Tl2C2O5 (space group C2/c), interstitial H; the study of a defect (r2SCAN+rVV10, against HSE06's band edges); defect's formation energy in mid-gap, under the growth that favours it: 0.89 eV